Computed values

Formula; Space group; System; Method; Remark; Result
Co7Ge3; C2/m; -; PBEsol+DMFT; -; electronic heat capacity coefficient γ 66.51 mJ/(mol K²)
Zn2Ag2Ca3Sb4; P-3m1; -; r2SCAN+rVV10; -; "energy above hull 29 meV/atom; cohesive energy 3.16 eV/atom; states at Fermi level 0.07 per eV per atom; unenhanced Sommerfeld coefficient 1.8 mJ/(mol K²); density 5.66 g/cm³; formation energy with spin-orbit coupling -0.661 eV/atom"
Ta2Zn3O8; C2/c; -; r2SCAN; -; "isochoric heat capacity (50 K) 47 J/(mol K); isochoric heat capacity (100 K) 110 J/(mol K); isochoric heat capacity (200 K) 199 J/(mol K); isochoric heat capacity (298 K) 247 J/(mol K); isochoric heat capacity (600 K) 300 J/(mol K); isochoric heat capacity (1000 K) 315 J/(mol K)"
co-substituted PdSn2 (Ag on 4/8 Pd sites, Pb on 8/16 Sn sites); -; -; r2SCAN; it fails the test of stability; "volume change on forming from the elements -1.61 %; heat of formation -0.1406 eV/atom; energy above competing phases 0.0690 eV/atom"
GaAu2Ca2; C2/m; -; r2SCAN; -; "energy above hull 49 meV/atom; cohesive energy 3.53 eV/atom; states at Fermi level 0.60 per eV per atom; unenhanced Sommerfeld coefficient 7.00 mJ/(mol K²); density 7.77 g/cm³; formation energy with spin-orbit coupling -0.776 eV/atom"
RhFeZr2; Cmmm; -; PBEsol+DMFT; -; electronic heat capacity coefficient γ 17.004 mJ/(mol K²)
CuPtSr3; P2_1/m; -; r2SCAN; -; "energy above hull 65 meV/atom; cohesive energy 3.39 eV/atom; states at Fermi level 0.57 per eV per atom; unenhanced Sommerfeld coefficient 6.70 mJ/(mol K²); density 5.28 g/cm³; formation energy with spin-orbit coupling -0.377 eV/atom"
PtCaSb; Pnma; -; r2SCAN; -; "vibrational entropy (50 K) 16.8 J/(mol K); vibrational entropy (100 K) 47.1 J/(mol K); vibrational entropy (200 K) 91.2 J/(mol K); vibrational entropy (298 K) 119.4 J/(mol K); vibrational entropy (600 K) 170.7 J/(mol K); vibrational entropy (1000 K) 208.8 J/(mol K)"
PdY3Si3; Imm2; -; r2SCAN; -; "energy above hull 62 meV/atom; cohesive energy 5.26 eV/atom; states at Fermi level 0.62 per eV per atom; unenhanced Sommerfeld coefficient 10.22 mJ/(mol K²); density 5.11 g/cm³"
post-perovskite PtCaO3; -; element: Ca; r2SCAN, harmonic; -; "ratio of the lowest phonon gap's upper edge to its lower (1 if there is no gap) by r2SCAN 1; zero-point energy by r2SCAN 68.9 meV per atom; vibrational entropy at 298 K by r2SCAN 88.5 J/(mol K); mean frequency of Ca's vibrations by r2SCAN 231 cm⁻¹; mean force constant of Ca by r2SCAN 140 N/m; root-mean-square displacement of Ca along one axis at 0 K by r2SCAN 0.0452 Å"
InSbSe3; Pnma; -; r2SCAN+rVV10; -; "vibrational entropy (50 K) 36.5 J/(mol K); vibrational entropy (100 K) 88.5 J/(mol K); vibrational entropy (200 K) 162.5 J/(mol K); vibrational entropy (298 K) 210.0 J/(mol K); vibrational entropy (600 K) 295.5 J/(mol K); vibrational entropy (1000 K) 359.0 J/(mol K)"
MnCu6Au2; C2/m; -; r2SCAN; -; "energy above hull 40 meV/atom; cohesive energy 3.78 eV/atom; states at Fermi level 0.32 per eV per atom; unenhanced Sommerfeld coefficient 6.84 mJ/(mol K²); density 11.54 g/cm³; formation energy with spin-orbit coupling -0.071 eV/atom"
ZnSr2SbN; P2_1/m; -; r2SCAN+rVV10; -; "isochoric heat capacity (50 K) 43.5 J/(mol K); isochoric heat capacity (100 K) 82.0 J/(mol K); isochoric heat capacity (200 K) 107.0 J/(mol K); isochoric heat capacity (298 K) 115.0 J/(mol K); isochoric heat capacity (600 K) 122.0 J/(mol K); isochoric heat capacity (1000 K) 123.5 J/(mol K)"
AlAu6Pd12; R-3; -; r2SCAN; -; "energy above hull 13 meV/atom; cohesive energy 4.06 eV/atom; states at Fermi level 0.74 per eV per atom; unenhanced Sommerfeld coefficient 33.2 mJ/(mol K²); density 13.9 g/cm³; formation energy with spin-orbit coupling -0.211 eV/atom"
Al3Pd2Ni; P4/mmm; -; r2SCAN; -; "energy above hull 34 meV/atom; cohesive energy 4.75 eV/atom; states at Fermi level 0.33 per eV per atom; unenhanced Sommerfeld coefficient 4.62 mJ/(mol K²); density 7.28 g/cm³"
Co5CuTi6; Cmmm; -2% biaxial strain in the (100) plane; PBEsol+DMFT; -; electronic heat capacity coefficient γ 47.58 mJ/(mol K²)
B2PSb; I-42d; -; r2SCAN; -; "lowest optical phonon at the zone centre (negative if imaginary) 163.1 cm⁻¹; mean linear thermal expansion coefficient at 300 K 3.771 10⁻⁶/K; thermal expansion coefficient across the c axis at 300 K 3.891 10⁻⁶/K; thermal expansion coefficient along the c axis at 300 K 3.531 10⁻⁶/K; mean Grüneisen parameter at 300 K 0.796; heat capacity at constant pressure at 300 K 67.00 J/(mol K)"
Pt2Ga2Te5; C2/m; -; PET-MAD, harmonic, at constant volume, on a structure that the potential relaxed and DFT didn't; -; harmonic heat capacity at 298 K by a learned potential 216.9 J/(mol K)
VRbOF3; Pbam; -; r2SCAN+U; -; "vibrational entropy (50 K) 22.2 J/(mol K); vibrational entropy (100 K) 58.8 J/(mol K); vibrational entropy (200 K) 120.6 J/(mol K); vibrational entropy (298 K) 166.8 J/(mol K); vibrational entropy (600 K) 260.4 J/(mol K); vibrational entropy (1000 K) 334.2 J/(mol K)"
ZnCoZr; Cmcm; +0.8% uniaxial strain along [001]; PBEsol+DMFT; -; electronic heat capacity coefficient γ 5.184 mJ/(mol K²)
TlNiSm; P-62m; element: Ni; PBEsol, harmonic, at constant volume; -; harmonic heat capacity at 298 K by PBEsol 73.2 J/(mol K)
Y2RhGa3; Cm; -; r2SCAN; -; "energy above hull 37 meV/atom; cohesive energy 4.53 eV/atom; states at Fermi level 0.58 per eV per atom; unenhanced Sommerfeld coefficient 8.22 mJ/(mol K²); density 6.89 g/cm³"
MoNi12In3; P4/mmm; -; r2SCAN; -; "energy above hull 43 meV/atom; cohesive energy 4.35 eV/atom; states at Fermi level 0.47 per eV per atom; unenhanced Sommerfeld coefficient 17.9 mJ/(mol K²); density 9.63 g/cm³"
Pd2AgO4; Fd-3m; -; r2SCAN; -; "energy above hull 77 meV/atom; cohesive energy 3.60 eV/atom; states at Fermi level 0.27 per eV per atom; unenhanced Sommerfeld coefficient 4.55 mJ/(mol K²); density 7.20 g/cm³"
AgTmTe2; P3m1; element: Te; r2SCAN+rVV10, harmonic, at constant volume; -; harmonic heat capacity at 298 K by r2SCAN 97.6 J/(mol K)
Al4RhMn3; P2/m; -; r2SCAN; -; "energy above hull 44 meV/atom; cohesive energy 4.18 eV/atom; states at Fermi level 0.49 per eV per atom; unenhanced Sommerfeld coefficient 9.28 mJ/(mol K²); density 5.71 g/cm³"
TaAlPb2O6; Fm-3m; -; PBEsol; -; "lowest optical phonon at the zone centre (negative if imaginary) 12.03 cm⁻¹; mean linear thermal expansion coefficient at 300 K 14.13 10⁻⁶/K; mean Grüneisen parameter at 300 K 2.888; heat capacity at constant pressure at 300 K 207.9 J/(mol K); entropy at 298.15 K 264.5 J/(mol K); mean electronic relative permittivity 6.582"
Al3IrSc3Ge2; P-62m; -; r2SCAN; -; "energy above hull 0.0 meV/atom; cohesive energy 5.15 eV/atom; states at Fermi level 0.27 per eV per atom; unenhanced Sommerfeld coefficient 5.76 mJ/(mol K²); density 5.86 g/cm³; formation energy with spin-orbit coupling -0.957 eV/atom"
Ir6MoTi5; Immm; -; r2SCAN; -; "energy above hull 0.0 meV/atom; cohesive energy 6.87 eV/atom; states at Fermi level 0.42 per eV per atom; unenhanced Sommerfeld coefficient 11.9 mJ/(mol K²); density 13.91 g/cm³; formation energy with spin-orbit coupling -0.885 eV/atom"
PdNbHf; P4/nmm; -; r2SCAN; -; "energy above hull 15 meV/atom; cohesive energy 6.07 eV/atom; states at Fermi level 0.72 per eV per atom; unenhanced Sommerfeld coefficient 5.10 mJ/(mol K²); density 11.55 g/cm³; formation energy with spin-orbit coupling -0.444 eV/atom"
Al2ZnCr; I-4m2; -; r2SCAN; -; "energy above hull 57 meV/atom; cohesive energy 3.14 eV/atom; states at Fermi level 0.40 per eV per atom; unenhanced Sommerfeld coefficient 3.76 mJ/(mol K²); density 4.89 g/cm³"
Fe2LaPbO6; Imm2; -; r2SCAN+U; -; "energy above hull 83 meV/atom; states at Fermi level 0.11 per eV per atom; unenhanced Sommerfeld coefficient 2.6 mJ/(mol K²); density 7.70 g/cm³; formation energy with spin-orbit coupling -2.035 eV/atom"